RuAsSe in P2$_{1}$/c by r2SCAN meta-GGA -> distance between the nearest ruthenium and selenium atoms 2.43 Å, distance between the nearest ruthenium and arsenic atoms 2.49 Å
CdZnSe2 in P-4m2 by HSEsol -> volume 25 Å^3/atom
SrRu$_{2}$O$_{6}$ in P$\bar{3}$1m, (0001) face, top layer a half layer of Sr, then 3 O by r2SCAN meta-GGA -> position of filled surface states above the valence band edge 0.15 eV, direction-averaged surface stress (tensile positive) -1.0 N/m
helium (He) in Fm$\bar{3}$m by HSE06+BSE -> binding energy of the lowest Q = 0 exciton 5.602 eV, energy of the lowest optically active exciton 15.34 eV, n(589 nm) with excitonic effects 1.146
ordered CsCuTe$_{0.75}$Se$_{0.25}$ in Cm, -4.5% uniaxial strain along [100] by r2SCAN meta-GGA -> minimum optical phonon frequency ω$_{min}$ at the Γ point (imaginary modes negative) 15.59 cm⁻¹, relative permittivity ε$_{r}$ (electronic contribution, averaged over directions) 4.231, isotropically averaged refractive index n(λ → ∞) 2.057
Mg$_{2}$OS in Pmmn, positive charge carriers (holes) by r²SCAN + spin-orbit coupling -> Seebeck coefficient α for a doping density of 1e+18/cm³ at 300 K 615 μV/K, Seebeck coefficient α for a doping density of 1e+19/cm³ at 300 K 417 μV/K, Seebeck coefficient α for a doping density of 1e+20/cm³ at 300 K 219 μV/K, Seebeck coefficient α for a doping density of 1e+21/cm³ at 300 K 48 μV/K
RaHfSe3 in C2/m by r²SCAN+rVV10 -> compression modulus 41 GPa
ScNi$_{2}$Al in P4/mmm by DFT (PBEsol) -> compression modulus 139 GPa
C$_{15}$H$_{11}$Cl$_{2}$NOS in P$\bar{1}$ by r²SCAN+rVV10 shifted to the HSE06 gap -> n(589 nm) at 29° from the b axis 1.78, RI at 589 nm (19° from the c axis) 1.89, refractive index for 589 nm light polarised at an angle of 56° to the a-axis 2.00
Fe$_{4}$C in P312 by r2SCAN meta-GGA -> volume 11 Å^3/atom
K2NiMnS4 in Fddd by HSE06 hybrid DFT -> computed E$_{g}$ 0.0 eV
Ni2PdF6 in P-31m by r²SCAN+U -> 1D u$_{rms}$(Ni) at 298 K 0.079 Å, 1D u$_{rms}$(Pd) at 298 K 0.073 Å, 1D u$_{rms}$(F) at 298 K 0.100 Å
silicon aluminum hafnium oxynitride glass (Si$_{0.36}$Al$_{0.35}$Hf$_{0.29}$O$_{1.327}$N$_{0.332}$) by r²SCAN+rVV10 (remark: a learned potential made the glass; this method failed its lab check; its conductivities tend to be low) -> κ$_{AF}$(300 K) 0.806 W/(m·K), D$_{th}$ at 300 K 0.364 mm²/s
Na$_{6}$PO$_{5}$Br in F$\bar{4}$3m by r2SCAN meta-GGA -> computed smallest direct gap 3.068 eV
RbCrS$_{2}$ in R3m by HSE06 hybrid DFT (remark: without LO-TO splitting) -> maximum zone-center phonon frequency (no LO-TO splitting) 347 cm⁻¹
NiIr$_{5}$ in Pmmn by r2SCAN meta-GGA (remark: metallic, and in good metals electrons carry most of the heat) -> Pugh's ductility index (B/G) 1.82, v$_{l}$ 5.38 km s⁻¹, sound velocity v$_{T}$ (shear mode) 3.03 km s⁻¹, average sound velocity 3.37 km s⁻¹, Debye temperature 419 K, minimum lattice thermal conductivity 1.1 W/(m·K)
alpha-HgI2 in P42/nmc by r²SCAN+rVV10 -> energy separation between the two highest valence bands 0.00 eV
KYb(NH2)4 in C2/c by r2SCAN meta-GGA -> distance between the nearest nitrogen and hydrogen atoms 1.02 Å, distance between the nearest ytterbium and nitrogen atoms 2.31 Å, distance between the nearest potassium and nitrogen atoms 2.85 Å
CaCu$_{10}$In in Pmmm by r2SCAN meta-GGA -> Drude plasma energy ħΩ_p 5.78 eV, Fermi velocity v$_{F}$ (rms) 7.39 ×10⁵ m/s, resistivity–mean free path product (ρλ) 11.5 ×10⁻¹⁶ Ω m², minimum unscreened plasma frequency 5.39 eV, largest principal value of ω$_{p}$ 6.34 eV, ρ$_{0λ}$ along the best axis 9.90 ×10⁻¹⁶ Ω m²
BaSi2P2 in P42mc by r2SCAN meta-GGA -> maximum longitudinal piezoelectric coefficient e$_{33}$* 0.05 C m⁻², largest longitudinal piezoelectric modulus d 0.5 pC/N, max. piezo charge constant d (shear mode) 1.1 pC/N, hydrostatic piezoelectric strain coefficient (magnitude) 0.3 pC/N, largest longitudinal open-circuit electric field per unit uniaxial stress 3.4 mV m/N, maximum thickness-mode electromechanical coupling coefficient k_t² 0.0 %
Y3Cu3Sb4 in I-43d by r2SCAN meta-GGA -> maximum longitudinal piezoelectric stress coefficient 0.86 C m⁻², d$_{33}$,max 8.0 pC/N, highest longitudinal piezoelectric g constant 28.4 mV m/N, largest shear component of the piezoelectric tensor d$_{ij}$ 13.8 pC/N, hydrostatic piezoelectric coefficient d$_{h}$ 0.0 pC/N, max. k_t² 1.7 %
ordered Li$_{2}$BaGe$_{0.5}$Si$_{0.5}$ in Pmm2 by r2SCAN meta-GGA -> real part of the dielectric function at 633 nm 9.4, imaginary permittivity ε″ at 633 nm 14
Cu$_{2}$CdSiSe$_{3}$S in Cm, Se-on-S antisite defect ($\mathrm{Se_{S}}$), in the growth that favours it most by r²SCAN with HSE06 band edges -> formation energy with the Fermi level at midgap -0.07 eV
C$_{6}$H$_{8}$FNO$_{2}$ in P4$_{1}$ by HSE06 hybrid DFT -> computed E$_{g}$ 7.1 eV